Computed values

compound	space group	method	volume of the conventional unit cell (16 atoms) [Å³]
MgHfPd$_{2}$	Fm$\bar{3}$m, #225	LAK	282.9